{"formula": "Au2InGa2", "sg": "P6_3/mmc, #194", "xc": "DFT (r2SCAN)", "superconducting temperature at other mu star (0.10) [K]": 0.77, "superconducting temperature at other mu star (0.16) [K]": 0.18}
{"formula": "Ca3Mg4In4", "sg": "Immm, #71", "xc": "DFT (r2SCAN)", "superconducting temperature at other mu star (0.10) [K]": 0.50, "superconducting temperature at other mu star (0.16) [K]": 0.00}
{"formula": "half-Heusler MgPtSb", "xc": "PBEsol with spin–orbit coupling", "superconducting temperature at other mu star (0.10) [K]": 0.27, "superconducting temperature at other mu star (0.16) [K]": 0.00}
{"formula": "MnP-type ZrTe", "xc": "DFT (r2SCAN)", "superconducting temperature at other mu star (0.10) [K]": 0.00, "superconducting temperature at other mu star (0.16) [K]": 0.00}
{"formula": "NbO", "sg": "Pm-3m, #221", "xc": "DFT (r2SCAN)", "superconducting temperature at other mu star (0.10) [K]": 3.9, "superconducting temperature at other mu star (0.16) [K]": 1.3}
{"formula": "CaPtSi3", "sg": "I4mm, #107", "xc": "PBEsol with spin–orbit coupling", "superconducting temperature at other mu star (0.10) [K]": 1.3, "superconducting temperature at other mu star (0.16) [K]": 0.26}
{"formula": "YMg2ZrAu4", "sg": "P4/mmm, #123", "xc": "PBEsol with spin–orbit coupling", "superconducting temperature at other mu star (0.10) [K]": 2.7, "superconducting temperature at other mu star (0.16) [K]": 1.6}
{"formula": "HfRh4Zn2Al", "sg": "P4/mmm", "xc": "DFT (r2SCAN)", "superconducting temperature at other mu star (0.10) [K]": 0.00, "superconducting temperature at other mu star (0.16) [K]": 0.00}
{"formula": "YbIrIn5", "sg": "P4/mmm, #123", "xc": "DFT (r2SCAN)", "superconducting temperature at other mu star (0.10) [K]": 0.00, "superconducting temperature at other mu star (0.16) [K]": 0.00}
{"formula": "NbPdSi", "sg": "Pnma, #62", "xc": "DFT (r2SCAN)", "superconducting temperature at other mu star (0.10) [K]": 3.4, "superconducting temperature at other mu star (0.16) [K]": 1.3}
{"formula": "LaPtGa6", "sg": "P4/mmm, #123", "xc": "PBEsol with spin–orbit coupling", "superconducting temperature at other mu star (0.10) [K]": 0.79, "superconducting temperature at other mu star (0.16) [K]": 0.16}
{"formula": "LaRu2Si2", "sg": "I4/mmm", "xc": "DFT (r2SCAN)", "superconducting temperature at other mu star (0.10) [K]": 0.00, "superconducting temperature at other mu star (0.16) [K]": 0.00}